Within r²SCAN+rVV10, Ba6SeS5 (No. 12) is found to have an elastic constant (C11) of 78.2 GPa, an elastic constant (C12) of 24.9 GPa, an elastic constant (C13) of 33.4 GPa, an elastic constant (C22) of 78.2 GPa, an elastic constant (C23) of 33.4 GPa and an elastic constant (C33) of 69.7 GPa.
C18H12CrF6 (No. 2) was studied in r²SCAN+rVV10, where its elastic constant (C44) equals 10.4 GPa, its elastic constant (C55) equals 8.7 GPa, its elastic constant (C66) equals 10.5 GPa, its elastic constant (C14) equals -0.1 GPa, its elastic constant (C15) equals -2.8 GPa and its elastic constant (C16) equals -3.3 GPa.
YScTeO6 (P-31c) was studied in r²SCAN, where its elastic constant (C11) equals 282 GPa, its elastic constant (C12) equals 127 GPa, its elastic constant (C13) equals 101 GPa, its elastic constant (C33) equals 174 GPa, its elastic constant (C44) equals 84.1 GPa and its elastic constant (C15) equals 17.8 GPa.
Within r²SCAN+U, Zn3FeO4 (Amm2) is found to have an elastic constant (C44) of 53.8 GPa, an elastic constant (C55) of 48.0 GPa and an elastic constant (C66) of 8.8 GPa.